{"compound": "Mn2Rh3Sn", "space_group": "Cmmm, no. 65", "method": "r2SCAN meta-GGA", "maximum ρλ over the transport axes [×10⁻¹⁶ Ω m²]": 29.3, "degree of spin polarization of the current [%]": 27}
{"compound": "BiO(IO3)", "space_group": "Pca21", "method": "r²SCAN+rVV10", "phonon free energy at 50 K [meV atom⁻¹]": 56, "phonon free energy at 100 K [meV atom⁻¹]": 53, "phonon free energy at 200 K [meV atom⁻¹]": 39, "phonon free energy at 298 K [meV atom⁻¹]": 17, "phonon free energy at 600 K [meV atom⁻¹]": -89, "phonon free energy at 1000 K [meV atom⁻¹]": -286}